## Y3Ir3Al (Cmcm)
DFT (r2SCAN) results
absorption cross section per particle volume (C_abs/V) for a small sphere immersed in water, 400 to 700 nm: 17 μm²/μm³
absorption cross section per particle volume (C_abs/V) for a small sphere immersed in water, 700 to 1350 nm: 5.0 μm²/μm³

## CaMg2Ga2 (I4/mmm)
DFT (r2SCAN) results
absorption cross section per particle volume (C_abs/V) for a small sphere immersed in water, 400 to 700 nm: 20 μm²/μm³
absorption cross section per particle volume (C_abs/V) for a small sphere immersed in water, 700 to 1350 nm: 5.4 μm²/μm³

## Zr6In2Al (P-62m)
DFT (r2SCAN) results
absorption cross section per particle volume (C_abs/V) for a small sphere immersed in water, 400 to 700 nm: 18 μm²/μm³
absorption cross section per particle volume (C_abs/V) for a small sphere immersed in water, 700 to 1350 nm: 6.1 μm²/μm³

## V5B2P (I4/mcm)
DFT (r2SCAN) results
absorption cross section per particle volume (C_abs/V) for a small sphere immersed in water, 400 to 700 nm: 13 μm²/μm³
absorption cross section per particle volume (C_abs/V) for a small sphere immersed in water, 700 to 1350 nm: 4.5 μm²/μm³

## La2Rh3AgSn4 (P-4m2)
DFT (r2SCAN) results
absorption cross section per particle volume (C_abs/V) for a small sphere immersed in water, 400 to 700 nm: 24 μm²/μm³
absorption cross section per particle volume (C_abs/V) for a small sphere immersed in water, 700 to 1350 nm: 7.9 μm²/μm³

## Y2GaSnGe (Pmmn)
DFT (r2SCAN) results
absorption cross section per particle volume (C_abs/V) for a small sphere immersed in water, 400 to 700 nm: 14 μm²/μm³
absorption cross section per particle volume (C_abs/V) for a small sphere immersed in water, 700 to 1350 nm: 4.8 μm²/μm³

## La4Ni2Cu5 (P2/m)
DFT (r2SCAN) results
absorption cross section per particle volume (C_abs/V) for a small sphere immersed in water, 400 to 700 nm: 19 μm²/μm³
absorption cross section per particle volume (C_abs/V) for a small sphere immersed in water, 700 to 1350 nm: 5.4 μm²/μm³

## AgTa4Te8 (R-3m)
r2SCAN+rVV10 results
absorption cross section per particle volume (C_abs/V) for a small sphere immersed in water, 400 to 700 nm: 16 μm²/μm³
absorption cross section per particle volume (C_abs/V) for a small sphere immersed in water, 700 to 1350 nm: 7.0 μm²/μm³

## Sc2Rh5Sn (Pbam)
DFT (r2SCAN) results
absorption cross section per particle volume (C_abs/V) for a small sphere immersed in water, 400 to 700 nm: 11 μm²/μm³
absorption cross section per particle volume (C_abs/V) for a small sphere immersed in water, 700 to 1350 nm: 5.4 μm²/μm³

## CuCr4GeS8 (F-43m)
DFT (r2SCAN) results
absorption cross section per particle volume (C_abs/V) for a small sphere immersed in water, 400 to 700 nm: 12 μm²/μm³
absorption cross section per particle volume (C_abs/V) for a small sphere immersed in water, 700 to 1350 nm: 3.0 μm²/μm³

## Ti2NbIr (Fm-3m)
DFT (r2SCAN) results
absorption cross section per particle volume (C_abs/V) for a small sphere immersed in water, 400 to 700 nm: 11 μm²/μm³
absorption cross section per particle volume (C_abs/V) for a small sphere immersed in water, 700 to 1350 nm: 4.7 μm²/μm³

## TiNb2Pt (Ama2)
DFT (r2SCAN) results
absorption cross section per particle volume (C_abs/V) for a small sphere immersed in water, 400 to 700 nm: 11 μm²/μm³
absorption cross section per particle volume (C_abs/V) for a small sphere immersed in water, 700 to 1350 nm: 2.7 μm²/μm³

## YAuZn3 (P2_1/m)
DFT (r2SCAN) results
absorption cross section per particle volume (C_abs/V) for a small sphere immersed in water, 400 to 700 nm: 17 μm²/μm³
absorption cross section per particle volume (C_abs/V) for a small sphere immersed in water, 700 to 1350 nm: 3.8 μm²/μm³

## Ti6Ni2N (C2/m)
DFT (r2SCAN) results
absorption cross section per particle volume (C_abs/V) for a small sphere immersed in water, 400 to 700 nm: 14 μm²/μm³
absorption cross section per particle volume (C_abs/V) for a small sphere immersed in water, 700 to 1350 nm: 4.3 μm²/μm³

## Ca4HgCdPb2 (R-3m)
DFT (r2SCAN) results
absorption cross section per particle volume (C_abs/V) for a small sphere immersed in water, 400 to 700 nm: 25 μm²/μm³
absorption cross section per particle volume (C_abs/V) for a small sphere immersed in water, 700 to 1350 nm: 3.7 μm²/μm³

## Sc4Rh5In (P4/mmm)
DFT (r2SCAN) results
absorption cross section per particle volume (C_abs/V) for a small sphere immersed in water, 400 to 700 nm: 20 μm²/μm³
absorption cross section per particle volume (C_abs/V) for a small sphere immersed in water, 700 to 1350 nm: 5.9 μm²/μm³

## Pt5AuZn2 (Pbam)
DFT (r2SCAN) results
absorption cross section per particle volume (C_abs/V) for a small sphere immersed in water, 400 to 700 nm: 14 μm²/μm³
absorption cross section per particle volume (C_abs/V) for a small sphere immersed in water, 700 to 1350 nm: 4.6 μm²/μm³

## YPd4Ga8 (I4/mmm)
DFT (r2SCAN) results
absorption cross section per particle volume (C_abs/V) for a small sphere immersed in water, 400 to 700 nm: 15 μm²/μm³
absorption cross section per particle volume (C_abs/V) for a small sphere immersed in water, 700 to 1350 nm: 4.3 μm²/μm³

## RbNa2Si17 (Fd-3m)
DFT (r2SCAN) results
absorption cross section per particle volume (C_abs/V) for a small sphere immersed in water, 400 to 700 nm: 3.2 μm²/μm³
absorption cross section per particle volume (C_abs/V) for a small sphere immersed in water, 700 to 1350 nm: 15 μm²/μm³

## NbW2Mo3 (Cmmm)
DFT (r2SCAN) results
absorption cross section per particle volume (C_abs/V) for a small sphere immersed in water, 400 to 700 nm: 10 μm²/μm³
absorption cross section per particle volume (C_abs/V) for a small sphere immersed in water, 700 to 1350 nm: 4.2 μm²/μm³

## ZrRh4Al5 (P4/mmm)
DFT (r2SCAN) results
absorption cross section per particle volume (C_abs/V) for a small sphere immersed in water, 400 to 700 nm: 19 μm²/μm³
absorption cross section per particle volume (C_abs/V) for a small sphere immersed in water, 700 to 1350 nm: 5.4 μm²/μm³

## YScPd4Ga2 (P-6m2)
DFT (r2SCAN) results
absorption cross section per particle volume (C_abs/V) for a small sphere immersed in water, 400 to 700 nm: 22 μm²/μm³
absorption cross section per particle volume (C_abs/V) for a small sphere immersed in water, 700 to 1350 nm: 5.6 μm²/μm³

## ZrTi3Ru2 (P4/mmm)
DFT (r2SCAN) results
absorption cross section per particle volume (C_abs/V) for a small sphere immersed in water, 400 to 700 nm: 8.9 μm²/μm³
absorption cross section per particle volume (C_abs/V) for a small sphere immersed in water, 700 to 1350 nm: 3.5 μm²/μm³

## Mg2In8Sn (P4/mmm)
DFT (r2SCAN) results
absorption cross section per particle volume (C_abs/V) for a small sphere immersed in water, 400 to 700 nm: 4.7 μm²/μm³
absorption cross section per particle volume (C_abs/V) for a small sphere immersed in water, 700 to 1350 nm: 1.3 μm²/μm³

## MgRh3Al2 (P-3m1)
DFT (r2SCAN) results
absorption cross section per particle volume (C_abs/V) for a small sphere immersed in water, 400 to 700 nm: 19 μm²/μm³
absorption cross section per particle volume (C_abs/V) for a small sphere immersed in water, 700 to 1350 nm: 6.5 μm²/μm³

## TiNi12Si3 (P4/mmm)
DFT (r2SCAN) results
absorption cross section per particle volume (C_abs/V) for a small sphere immersed in water, 400 to 700 nm: 13 μm²/μm³
absorption cross section per particle volume (C_abs/V) for a small sphere immersed in water, 700 to 1350 nm: 2.4 μm²/μm³

## Ni2Cu8Au (C2/m)
DFT (r2SCAN) results
absorption cross section per particle volume (C_abs/V) for a small sphere immersed in water, 400 to 700 nm: 21 μm²/μm³
absorption cross section per particle volume (C_abs/V) for a small sphere immersed in water, 700 to 1350 nm: 4.0 μm²/μm³

## V4AlC3 MAX phase
DFT (r2SCAN) results
absorption cross section per particle volume (C_abs/V) for a small sphere immersed in water, 400 to 700 nm: 12 μm²/μm³
absorption cross section per particle volume (C_abs/V) for a small sphere immersed in water, 700 to 1350 nm: 2.9 μm²/μm³

## BaMg3Al2 (C2/m)
DFT (r2SCAN) results
absorption cross section per particle volume (C_abs/V) for a small sphere immersed in water, 400 to 700 nm: 14 μm²/μm³
absorption cross section per particle volume (C_abs/V) for a small sphere immersed in water, 700 to 1350 nm: 5.4 μm²/μm³

## HfPtAu (I4mm)
DFT (r2SCAN) results
absorption cross section per particle volume (C_abs/V) for a small sphere immersed in water, 400 to 700 nm: 8.1 μm²/μm³
absorption cross section per particle volume (C_abs/V) for a small sphere immersed in water, 700 to 1350 nm: 7.0 μm²/μm³

## Rh7Al3 (C2/m)
DFT (r2SCAN) results
absorption cross section per particle volume (C_abs/V) for a small sphere immersed in water, 400 to 700 nm: 12 μm²/μm³
absorption cross section per particle volume (C_abs/V) for a small sphere immersed in water, 700 to 1350 nm: 3.3 μm²/μm³

## Sr3Rh (Cmcm)
r2SCAN+rVV10 results
absorption cross section per particle volume (C_abs/V) for a small sphere immersed in water, 400 to 700 nm: 30 μm²/μm³
absorption cross section per particle volume (C_abs/V) for a small sphere immersed in water, 700 to 1350 nm: 7.9 μm²/μm³